Simulation summary

Task: estimate the GGA-PBEsol result for LaYO3 (Imma, No. 74).
Answer: θ_D^el 418.1 K

Task: estimate the HSE result for the (H_i + Be_B) complex in cubic BAs (F-43m, No. 216).
Answer: E(0/2-) - E_VBM 1.50 eV and E_CBM - E(0/2-) 0.33 eV

Q: What does r2SCAN+rVV10 and r2SCAN give for Ba5OS4 (I4, No. 79)?
A: The Frohlich coupling strength for holes is 4.22, the hole-polaron binding energy E_b is 135 meV, the polaronic hole mass is 4.5 m_0 and the average LO phonon energy is 30 meV.

Q: What does GGA-PBEsol give for NaAgCd2In2S6 (Pm, No. 6) (superlattice with a 1 + 1 repeat)?
A: The heat of formation is -0.61 eV per atom.

Q: What does r²SCAN give for Y2ScGa2 (P4/mbm, No. 127)?
A: The lightness (L*) is 73, the CIELAB a* is 11, the CIELAB b* is 5 and the chroma C* is 12.

Task: estimate the r2SCAN+rVV10 result for a-Si0.95Al0.05O0.07N1.27 (remark: a learned potential made the glass; this method failed its lab check; its conductivities tend to be low).
Answer: thermal conductivity (Allen-Feldman, 300 K) 1.48 W/m-K and thermal diffusivity (300 K) 0.707 mm²/s

Task: estimate the r2SCAN+rVV10 result for Li2BeSnTe4 (I-42m, No. 121).
Answer: bulk modulus 33 GPa

Task: estimate the r²SCAN result for Y12Fe6Bi (Im-3, No. 204).
Answer: Drude plasma frequency 1.60 eV, Fermi velocity v_F (rms) 1.63 ×10⁵ m/s, ρλ 35.7 ×10⁻¹⁶ Ω m² and transport spin polarization 49 %

Task: estimate the r²SCAN result for SrRhIrO6 (P312, No. 149).
Answer: bulk modulus 103 GPa

Q: What does r²SCAN give for Pt6Zn5Ge (Immm)?
A: The ρλ along the worst axis is 19.0 ×10⁻¹⁶ Ω m².

Task: estimate the r2SCAN with HSE06 band edges result for a Be_B center in orthorhombic PrBO3 (defect formation energy minimized over growth conditions).
Answer: ΔE_f(q = +1) with the Fermi energy at the VBM 1.65 eV, ΔE_f(q = 0) with the Fermi energy at the VBM 1.86 eV and ΔE_f(q = -1) with the Fermi energy at the VBM 3.19 eV

Task: estimate the r²SCAN result for Sc4RuAl (C2/c, No. 15).
Answer: Al NQCC (absolute value) 6.22 MHz and highest zero-field quadrupole resonance frequency of the Al nuclei 1.84 MHz

Q: What does r2SCAN and HSE06 give for orthorhombic CuTa2O6 (Pmmm)?
A: The frequency ω of the strongest infrared-active mode is 450 cm⁻¹, the integrated IR intensity (strongest peak) is 1116 km/mol, the IR intensity summed over all modes is 15906 km/mol and the maximum polar-mode LO frequency ω_LO is 941 cm⁻¹.

Q: What does r2SCAN+rVV10 give for SrYSb (I4/mmm, No. 139)?
A: The average Bader charge of Sr is 1.33 e, the average Bader charge of Y is 0.80 e and the average Bader charge of Sb is -2.13 e.

Q: What does r²SCAN give for K5ClI4 (Immm, No. 71)?
A: The orientationally averaged effective hole mass (harmonic average) is 1.311 m_0.

Task: estimate the GGA-PBEsol result for IrAgZnGa (F-43m, No. 216).
Answer: density of states N(E) averaged over approximately E_F ± 0.2 eV 0.381 states/eV per atom, mean Fermi speed 8.125 10⁵ m/s, Hill-averaged shear modulus G_H 32.94 GPa, E_Hill 92.90 GPa, elastic stiffness constant C11 181.3 GPa and elastic stiffness constant C12 167.9 GPa

Task: estimate the HSE06+BSE result for Al2S2ClBr (Cm) (+2.4% biaxial strain in the (010) plane).
Answer: E_b (lowest direct exciton) 0.911 eV and refractive index n at 589 nm with electron-hole interaction 1.999

Task: estimate the r2SCAN+rVV10 result for Fm-3m Pt(110) on a P4/nmm WO3(001) substrate, lattice match 2.
Answer: smallest cross-interface atomic separation 1.95 Å and interface dipole potential -1.02 eV

Q: What does r2SCAN+U give for CdCoTeO6 (P-31c)?
A: The valence-band separation E_v1 − E_v2 within the VBM spin channel is 0.00 eV.

Q: What does r²SCAN give for Ti6ON(10-11) (P-31c, No. 163)?
A: The surface energy per unit area is 2.43 J m-2.

Q: What does r2SCAN+rVV10 give for K3PS4 (Pnma)?
A: The ∂E_g/∂p is 80.8 meV/GPa, the computed change in band gap per unit volumetric strain is -1.80 eV, the computed direct band gap deformation potential ∂E_g,dir/∂ln V is -1.80 eV and the bulk modulus of elasticity is 22.2 GPa.

Q: What does r²SCAN give for Au2Al3Si5 (P2/c, No. 13)?
A: The total magnetic moment per atom is 0.00 μB/atom.

Task: estimate the r²SCAN result for the 193Ir Mössbauer parameters of SrMg9Ir2 (I4_1/amd, No. 141).
Answer: Ir Mössbauer shift δ (w.r.t. Ir metal) 0.69 mm/s

Q: What does r²SCAN give for monoclinic Li2SnO3 (C2/c)?
A: The bulk modulus is 99 GPa.

Task: estimate the r2SCAN+U result for Na2Ni2PtO6 (C2/m, No. 12).
Answer: magnitude of m_s(Ni) with SOC 1.03 μB

Task: estimate the r²SCAN result for ScMgZnAl (F-43m, No. 216).
Answer: scandium 3d density of states at the Fermi energy per eV per scandium atom 0.53, zinc 3d density of states at the Fermi energy per eV per zinc atom 0.006 and aluminum 3p density of states at the Fermi energy per eV per aluminum atom 0.16

Q: What does HSE give for TiV2 (I4/mmm, No. 139)?
A: The softest optical mode frequency at q = 0 (negative if unstable) is 162.5 cm⁻¹.

Q: What does GGA-PBEsol give for In3BN3P (P3m1, No. 156) (+2% biaxial strain in (11-20), no Poisson relaxation)?
A: The softest optical mode frequency at q = 0 (negative if unstable) is 59.82 cm⁻¹.

Task: estimate the r2SCAN+U result for CoCrO3 (R-3, No. 148).
Answer: elastic stiffness C11 398 GPa, elastic stiffness C12 143 GPa, elastic stiffness C13 161 GPa, elastic stiffness C33 367 GPa, elastic stiffness C44 172 GPa and elastic stiffness C14 -18.4 GPa

Task: estimate the r²SCAN result for LaMn2Si2 (I4/mmm, No. 139).
Answer: lightness (L*) 76, CIELAB a* -2, CIELAB b* 3 and chroma C* 4

Q: What does r2SCAN+rVV10 give for a-Se65Ge35 (remark: a learned potential made the glass; this method failed its lab check; its conductivities tend to be low)?
A: The Allen–Feldman κ at 600 K is 0.160 W/m-K.

Q: What does r2SCAN+DMFT at 600 K with a fixed double counting give for Co2PdSn2 (I4/mmm, No. 139) (double counting: fixed, bands: r2scan, kelvin: 600)?
A: The share of the density of states projected onto magnetic ions at the poorer gap edge in dynamical mean-field theory (0 if there is no gap or a wide band sets it) is 0.00 %.